Computed values

With r²SCAN, we obtain for Zr6SiTe2 (P-62m) a Zr 4d PDOS at EF (states/eV/Zr atom) of 0.97, a Si 3p PDOS at EF (states/eV/Si atom) of 0.14, a Te 5s PDOS at EF (states/eV/Te atom) of 0.011 and a Te 5p PDOS at EF (states/eV/Te atom) of 0.075.

Calculations on (NH4)3KCu2Cl8·4H2O (P-4) with r2SCAN+rVV10 yield a Nv at 300 K of 4.5e+19 per cm³, an E(VB) − E(VB−1) in the spin channel of the valence-band maximum of 0.13 eV and a magnitude of the VBM offset between spin channels of 0.11 eV.

Calculations on ordered SrSe0.8Te0.2 (#87) with GAM yield a theoretical direct gap Eg,dir of 2.468 eV.

Calculations on electrons in the conduction band of Hg4Pt (#229) with HSE06 + SOC yield a Seebeck coefficient at 300 K and a carrier concentration of 1e+18 cm⁻³ of 18 uV/K, a Seebeck coefficient at 300 K and a carrier concentration of 1e+19 cm⁻³ of 18 uV/K, a Seebeck coefficient at 300 K and a carrier concentration of 1e+20 cm⁻³ of 18 uV/K and a Seebeck coefficient at 300 K and a carrier concentration of 1e+21 cm⁻³ of 8 uV/K.

With r²SCAN, we obtain for the (111) surface of LiRuGaSn (F-43m) an Ead (intact H2, r2SCAN) of -0.08 eV.

With r²SCAN, we obtain for CoFe3Ta2 (#194) a net magnetization of 1.37 Bohr magnetons per atom.

Calculations on mercuric iodide (001) on cadmium telluride (110) with r2SCAN+rVV10 yield an ideal work of separation (W_sep) of 0.218 J m⁻², a minimum atom–atom distance between film and substrate of 3.48 Å and a potential step due to the interface dipole of -0.158 eV.

With HSE, we obtain for Nb_Hf in orthorhombic-I hafnium oxide (#61) a ZPL (h⁺ capture at q = 0) of 3.66 eV, a reorganisation energy λ for hole capture by a centre of charge 0 of 0.93 eV, an average phonon energy ⟨ħω⟩ for hole trapping at a defect of charge 0 of 75 meV, a Huang–Rhys factor (lower bound) for hole capture in the 0 charge state of 12.4, a classical barrier ΔEb for non-radiative hole capture in the 0 charge state of 2.02 eV and a free-to-bound emission peak (radiative hole capture, initial q = 0) of 2.73 eV.

With r²SCAN, we obtain for ZnRh4V3 (#51) a V 3d PDOS at EF (states/eV/V atom) of 0.79, a Rh 4d PDOS at EF (states/eV/Rh atom) of 0.30 and a Zn 3d PDOS at EF (states/eV/Zn atom) of 0.014.

Calculations on Sr12As6N (#148) with r2SCAN+rVV10 yield an electron population outside the atomic regions per formula unit of 0.35.

Calculations on AuYSe2 (#31) (temperature: 300 K) with r2SCAN+rVV10 yield a lattice thermal conductivity κL of an individual 100 nm crystallite along the a axis of 0.87 W m-1 K-1, an intragrain lattice thermal conductivity along b for a grain size of 100 nm of 0.81 W m-1 K-1 and a lattice thermal conductivity along the c axis within a single 100 nm grain of 0.69 W m-1 K-1.

With r²SCAN, we obtain for S_N in In4NP3 (#25) (site fraction 1/4) (remark: doubtful) a ΔE_sub of -1.75 eV.

With r2SCAN+rVV10, we obtain for AlNaCs2Cl6 (#225) an average QTAIM atomic volume of Cs of 34.9 Å³, an average QTAIM atomic volume of Na of 9.0 Å³, an average QTAIM atomic volume of Al of 4.2 Å³ and an average QTAIM atomic volume of Cl of 30.2 Å³.

With r2SCAN + SOC, we obtain for hole carriers in BeZn3Te4 (#215) a Seebeck coefficient at 300 K and a carrier concentration of 1e+18 cm⁻³ of 463 uV/K, a Seebeck coefficient at 300 K and a carrier concentration of 1e+19 cm⁻³ of 269 uV/K, a Seebeck coefficient at 300 K and a carrier concentration of 1e+20 cm⁻³ of 104 uV/K and a Seebeck coefficient at 300 K and a carrier concentration of 1e+21 cm⁻³ of 30 uV/K.

With r2SCAN+rVV10 with HSE06 band edges, we obtain for Be_Al in AlMg2AgTe4 (#121) (at the chemical potential limit most favorable to the defect) a formation energy (EF = Eg/2) of 0.18 eV.

Calculations on V2Sc2C3 (#12) with r²SCAN yield a perceptual lightness L* of 72, an a* of 0.00, a CIELAB b* (+ yellow, − blue) of 9 and a C*ab of 9.